Computed values

r2SCAN+U gives CoCuLaBaO5 (P4mm) a magnetic moment per atom of 0.00 μ_B/atom.
WC gives intermetallic Sc3Co2Ga (P4/mmm) (under uniaxial strain of -3.6% in the [001] direction, other dimensions fixed) a density of states within about 0.2 eV of the Fermi energy of 0.493 states/eV per atom, a near-EF spin polarization of 26.39 % and a highest spin moment of any atom of 0.606 Bohr magnetons.